Computed values

ClCr2FO2 (Pmm2, orthorhombic)
functional: r²SCAN+U+rVV10
depth of the other spin channel's band edge below the valence band maximum: 1.41 eV
conduction band edge splitting ΔEc between spin channels: 0.68 eV

SrWF6 (R-3)
functional: r²SCAN+U
depth of the other spin channel's band edge below the valence band maximum: 3.88 eV
conduction band edge splitting ΔEc between spin channels: 1.05 eV

RbSrCrF6 (Imma)
functional: r²SCAN+U
depth of the other spin channel's band edge below the valence band maximum: 1.87 eV
conduction band edge splitting ΔEc between spin channels: 1.31 eV

PuRb3Se6Y2 (C2/m, monoclinic)
functional: r²SCAN+rVV10
depth of the other spin channel's band edge below the valence band maximum: 0.96 eV
conduction band edge splitting ΔEc between spin channels: 0.59 eV

Li3NpSe6Y2 (C2/m, monoclinic)
functional: r2SCAN meta-GGA
depth of the other spin channel's band edge below the valence band maximum: 1.09 eV
conduction band edge splitting ΔEc between spin channels: 0.20 eV

TlMgTiCl6 (Cc)
functional: r²SCAN+U+rVV10
depth of the other spin channel's band edge below the valence band maximum: 0.96 eV
conduction band edge splitting ΔEc between spin channels: 0.62 eV

Mg9Fe3Al8Si12O48 (P1)
functional: r²SCAN+U
depth of the other spin channel's band edge below the valence band maximum: 0.02 eV
conduction band edge splitting ΔEc between spin channels: 0.04 eV

Br3V (P-1, triclinic)
functional: r²SCAN+U+rVV10
depth of the other spin channel's band edge below the valence band maximum: 0.67 eV
conduction band edge splitting ΔEc between spin channels: 1.20 eV